SnO (space group Pmc21, orthorhombic), gap: HSE06, wavelength: 589, thickness: 500; an independent-particle absorption spectrum (r2SCAN, shifted to HSE06's gap); calculated height of the onset of absorption above the band gap: 0.60 eV; spread of the onset of absorption between polarisations: 0.24 eV; absorption coefficient at 589 nm: 1.12 per μm; limiting solar efficiency of a film 500 nm thick: 13.2 %; refractive index at 589 nm: 3.01; birefringence at 589 nm: 0.476 [experimental value: SnO (P4/nmm): refractive index 2.78 (at 589 nm)]
CsRbO (space group P21/m, monoclinic); DFT (r2SCAN); calculated band gap: 1.83 eV